{"formula": "double perovskite Ba₂MnReO₆", "case": "transition: Curie", "xc": "r²SCAN linear response, Monte Carlo", "Curie temperature by linear response [K]": 242, "observed": "Curie temperature 110 K"}